compound & symmetry & case & method & remark & result \\
\hline
BaInGaTe4 & #111 & - & MACE-MPA-0 (machine-learned potential) & - & V/N 38.6 Å3/atom \\
In5Sn & #12 & - & DFT-PBEsol & - & intrinsic resistivity at 300 K 14.4 μΩ cm \\
Zn(10-10) contact to BiOI monolayer & - & - & r²SCAN+rVV10 with HSE06 band edges & this method failed a lab check: a barrier's change between two contacts, against spectra & barrier height Φ_Bp 2.363 eV \\
Zn4B6O13 & #217 & missing O atom, at (0.14, 0.14, 0.42), Wyckoff 24g, synthesis conditions most conducive to this defect & r²SCAN with HSE06 band edges & further charges may be stable & ΔE_f(q = +2) with the Fermi energy at the VBM -4.71 eV; ΔE_f(q = +1) with the Fermi energy at the VBM -0.87 eV; ΔE_f(q = 0) with the Fermi energy at the VBM 2.56 eV \\
TiMoSi4 & #12 & - & DFT-r2SCAN & - & CIE L* 74; a* 0.00; b* 3; CIELAB chroma C* 3 \\
NaNiP3O9 & #146 & - & r²SCAN+U shifted to the HSE06 gap & - & long-wavelength index of refraction 1.54; electronic contribution to the dielectric constant 2.37; index of refraction n for 589 nm light 1.55; static electronic birefringence 0.024; birefringence at 589 nm 0.025; Abbe coefficient 72 \\
CaPtP & Pmc21 & - & r²SCAN with spin–orbit coupling & The undoped crystal's own electrons and holes change the coefficient by 10 μV/K or more up to 10²⁰ per cm³ at 300 K, up to 10²⁰ at 600 K and up to 10²¹ at 900 K, and the second set's often at heavier doping and lower temperature too. Those values, of which some even have their sign reversed, hang on the overlap, and on giving electrons and holes the same relaxation time. r2SCAN can close a real gap. HSE06 gives these bands no gap & intrinsic c-axis conductivity per unit relaxation time (σ_c/τ) at T = 300 K 6.1 ×10¹⁸ per Ω m s; intrinsic c-axis conductivity per unit relaxation time (σ_c/τ) at T = 600 K 8.1 ×10¹⁸ per Ω m s; intrinsic c-axis conductivity per unit relaxation time (σ_c/τ) at T = 900 K 12 ×10¹⁸ per Ω m s \\
Cu2CdGeSe2S2 & #5 & substitutional N impurity at the S site, defect formation energy minimized over growth conditions & r²SCAN with HSE06 band edges & - & formation energy with the Fermi level at midgap 2.56 eV \\